Calculated properties

| Compound | Symmetry | Theory | Remark | Bulk modulus divided by modulus of rigidity | Compressional wave velocity [km/s] | Speed of sound (transverse waves) [km/s] | Average elastic wave velocity vm [km/s] | ΘD [K] | Minimal lattice thermal conductivity (k_min) [W/mK] |
|---|---|---|---|---|---|---|---|---|---|
| palladium tetrafluoride | Fdd2 | DFT-r2SCAN | - | 1.87 | 3.75 | 2.09 | 2.33 | 299 | 0.82 |
| La2Ag2Sn | Immm | DFT-r2SCAN | metallic, and in good metals electrons carry most of the heat | 3.27 | 3.46 | 1.61 | 1.82 | 181 | 0.42 |
| SrLaNi2P2 | P-3m1 | DFT-r2SCAN | metallic, and in good metals electrons carry most of the heat | 1.97 | 5.30 | 2.91 | 3.25 | 359 | 0.85 |
| Zr4CN | I41md | DFT-r2SCAN | metallic, and in good metals electrons carry most of the heat | 1.81 | 6.77 | 3.81 | 4.24 | 495 | 1.2 |